Computed values

Q: What does DFT-r2SCAN give for monoclinic FePd3As2 (C2/m)?
A: The n(As 4p) per atom summed over filled states is 3.6 and the arsenic 4p band centre (filled states only, Fermi level at zero) is -4.66 eV.

Q: What does DFT-r2SCAN give for MgNbRuIn (F-43m)?
A: The n(Nb 4d) per atom summed over filled states is 4.5, the mean energy of the filled niobium 4d states measured from the valence band edge is -1.99 eV, the n(Ru 4d) per atom summed over filled states is 7.4, the mean energy of the filled ruthenium 4d states measured from the valence band edge is -2.14 eV, the n(In 5s) per atom summed over filled states is 1.1 and the mean energy of the filled indium 5s states measured from the valence band edge is -6.73 eV.